First-principles data

With r2SCAN+rVV10, we obtain for CsCdP (P4/nmm) a volume of the unit cell of 174.4 Å³, a number of atoms in the cell of 6 and a volume per atom of 29.06 Å³.

With DFT-r2SCAN, we obtain for Sc2Si3 (P6/mmm) a conventional cell volume (Z = 2) of 178.3 Å³ and a volume per atom of 17.83 Å³.

With rVV10, we obtain for anatase TiO2 (I41/amd) a conventional cell volume (12 atoms) of 140.9 Å³ and a volume per atom of 11.74 Å³.

With r2SCAN-L, we obtain for cubic Mg2Ge a volume of the unit cell of 253.8 Å³, a number of formula units Z of 4 and a volume per atom of 21.15 Å³.